[r2SCAN with HSE06 band edges] triclinic Al17O21N3 (P1), N_O defect, site 1a at 0.15 0.9 0.17 (remark: further charges may be stable): emission width at 300 K (electron capture at charge 0) = 0.81 eV